Formula & Space group & System & Theory & Result \\
\hline
tetragonal Y$_2$RuAg & P4/mmm, tetragonal & - & r2SCAN & elastic constant C$_{11}$ 164 GPa; elastic constant C$_{12}$ 46.4 GPa; elastic constant C$_{13}$ 62.5 GPa; elastic constant C$_{33}$ 113 GPa; elastic constant C$_{44}$ 37.0 GPa; elastic constant C$_{66}$ 24.4 GPa \\
trigonal ordered Mg$_{0.5}$Hg$_{0.5}$Se & P3m1, trigonal & 300 K & r2SCAN+rVV10 & κ$_L$ along a in a single 100 nm grain 1.6 W/mK; phonon thermal conductivity in the b direction inside one 100 nm grain 1.6 W/mK; grain-interior phonon thermal conductivity parallel to c at 100 nm grain size 0.58 W/mK \\
tetragonal Cd$_4$OF$_6$ & P4$_2$/nmc, tetragonal & - & r2SCAN & ΔH$_f$ -2.27 eV per atom \\
cubic BaMgZn$_2$ & Fm$\bar{3}$m, cubic & - & PBEsol & electrical resistivity at 300 K 65.8 μΩ·cm \\